{"compound": "lead magnesium cobalt fluoride PbMgCo2F8", "space_group": "P2/m, #10", "method": "HSE06", "largest unsigned sphere-projected magnetic moment among cobalt sites [Bohr magnetons]": 2.65}